Simulation summary

r2SCAN with HSE06 band edges gives Mg on the Cd site in monoclinic magnesium cadmium sulfide Mg₅CdS₆ (#12) (in the growth regime where the defect forms most readily) (remark: Its formation energy is below zero at every Fermi level, so either the crystal takes up this defect in bulk, or a competing phase that would limit it isn't listed) a ΔHf (EF = E_VBM + Eg/2) of -0.32 eV.
r2SCAN with HSE06 band edges gives Sn incorporated on the In sublattice in rhombohedral strontium indium rhodium oxide Sr₃InRhO₆ (#167) a charge-state transition level (0/1+) referenced to the VBM of 2.29 eV and a donor ionization energy (0/1+) of 1.03 eV.